Simulation summary

Task: estimate the r2SCAN+rVV10 result for amorphous Si0.54Al0.31Zr0.08Ca0.07O0.744N0.687 (remark: a learned potential made the glass).
Answer: density 3.129 g/cm³, Young's modulus 152.308 GPa, mean coordination of the cations 4.402, mean bond length 1.875 Å and formation energy -2.170 eV/atom

Q: What does r²SCAN give for InNdZn (space group P63/mmc)?
A: The density is 7.34 g/cm³, the energy above competing phases is -18 meV/atom and the states at Fermi level is 0.47 per eV per atom.

Q: What does r²SCAN give for YCuSi2 (space group P21/m)?
A: The density is 5.14 g/cm³.

Task: estimate the r²SCAN result for Fe4Ni5 (space group I4/mmm).
Answer: density 8.52 g/cm³